First-principles data

With hybrid DFT (HSE06), we obtain for C-doped HfSi₂(010)/Si(001) interface (C on Si site) (1.69×10¹⁴ cm⁻²) (remark: another sort of site lies lower; a lone dopant may differ; an idealized interface; the same calculation in r2SCAN failed its lab check) an n-type SBH modulation by the interfacial dopant, relative to the undoped contact of 0.12 eV.
With DFT (r2SCAN), we obtain for interstitial oxygen segregated at the TiN(001)/Si(001) interface (1.35×10¹⁴ cm⁻²) (remark: an idealized interface; this method failed its lab check) an n-type SBH modulation by the interfacial dopant, relative to the undoped contact of -0.01 eV.
Calculations on B-doped TiSi(111)/Si(001) interface (B on Si site) (1.12×10¹⁴ cm⁻²) with hybrid DFT (HSE06) (remark: an idealized interface; the same calculation in r2SCAN failed its lab check) yield an n-type SBH modulation by the interfacial dopant, relative to the undoped contact of 0.04 eV.
Calculations on Al/Si junction, Al(001) on Si(001), with substitutional Sb on the Si site at the interface (0.42×10¹⁴ cm⁻²) with DFT (r2SCAN) (remark: an idealized interface; this method failed its lab check) yield an n-type SBH modulation by the interfacial dopant, relative to the undoped contact of -0.03 eV.
With DFT (r2SCAN), we obtain for antimony replacing germanium or silicon at the interface of C49-TiSi₂(010) on Si₀.₅Ge₀.₅(001) (1.62×10¹⁴ cm⁻²) (remark: a lone dopant may differ; an idealized interface; this method failed its lab check) an n-type SBH modulation by the interfacial dopant, relative to the undoped contact of 0.08 eV.